When lithium iron zirconium oxide (LiFeZr2O6) (space group R3, no. 146) is calculated with r2SCAN+rVV10 (remark: another spin order may be lower), the net magnetic moment is 5.0 μB per formula unit.